Computed values

Ti2VO3(PO4) in No. 1 / r2SCAN+U and HSE06 (remark: signs depend on the cell's orientation) / piezoelectric strain coefficient (d31): 2.8 pC/N / piezoelectric strain coefficient (d32): -2.5 pC/N / piezoelectric strain coefficient (d33): 2.7 pC/N / piezoelectric strain coefficient (d34): 1.6 pC/N / piezoelectric strain coefficient (d35): -8.6 pC/N / piezoelectric strain coefficient (d36): -4.4 pC/N
CsGaTe2 in C2 / SOGGA / theoretical smallest direct gap: 1.614 eV
MgFe2Rh4Al in No. 123 / r²SCAN / bulk modulus: 195 GPa
Ag2CdSnTe4 in No. 121, holes / HSE06 + spin-orbit coupling / Seebeck coefficient at 300 K (doping 1e+18 per cm³): 401 μV/K / Seebeck coefficient at 300 K (doping 1e+19 per cm³): 223 μV/K / Seebeck coefficient at 300 K (doping 1e+20 per cm³): 94 μV/K / Seebeck coefficient at 300 K (doping 1e+21 per cm³): 29 μV/K
zincblende zinc(II) selenide, interstitial P diffusion, 1+ charge state / RPA+ on r2SCAN's orbitals (remark: r2SCAN's gap at that k-point is only 0.15 eV in one structure, and the RPA is unsure at small gaps; this method missed its lab check) / migration barrier (in all three dimensions): 0.84 eV
Cu4TiTe4 in No. 121, n-type conduction / r2SCAN + spin-orbit coupling (remark: The undoped crystal's own electrons and holes change the coefficient by 10 μV/K or more up to 10¹⁹ per cm³ at 900 K, and the second set's often at heavier doping and lower temperature too. Those values hang on the gap, and on giving electrons and holes the same relaxation time. r2SCAN usually makes a gap too narrow. HSE06 gives these bands a gap of 1.47 eV) / highest power factor over relaxation time (300 K): 10 ×10¹⁰ W/(m K² s) / highest power factor over relaxation time (600 K): 23 ×10¹⁰ W/(m K² s) / highest power factor over relaxation time (900 K): 35 ×10¹⁰ W/(m K² s)
CsBi2F7 in No. 65, pressurized to 2.5 GPa / HSE06 / theoretical band gap: 4.92 eV
C8H9N5O2S in No. 2 / r2SCAN+rVV10 / distance to the next valence band: 0.10 eV
ordered NiGa0.5Al0.5 in No. 194 / SCAN (remark: doubtful: it includes the strain energy of another functional's geometry) / formation energy: -0.53 eV/atom
Pd2InSb in P-6m2 / r²SCAN / electrons per atom (filled shells, Pd 4d): 9.3 / band centre from the Fermi level (filled shells, Pd 4d): -3.38 eV / electrons per atom (filled shells, In 5s): 1.2 / band centre from the Fermi level (filled shells, In 5s): -5.53 eV / electrons per atom (filled shells, In 5p): 1.9 / band centre from the Fermi level (filled shells, In 5p): -2.93 eV
vacancy-ordered double perovskite rubidium hexachlorozirconate(110) surface, half a plane of Cl termination above Rb2ZrCl2, from the bulk band edges / r2SCAN+rVV10 / surface ionization energy: 7.65 eV
gadolinium diboride (GdB2) in No. 191 / r²SCAN / electrons per atom (filled shells, Gd 5d): 2.1 / band centre from the Fermi level (filled shells, Gd 5d): -2.84 eV / electrons per atom (filled shells, Gd 4f): 7.0 / band centre from the Fermi level (filled shells, Gd 4f): -4.14 eV / electrons per atom (filled shells, B 2p): 2.4 / band centre from the Fermi level (filled shells, B 2p): -2.90 eV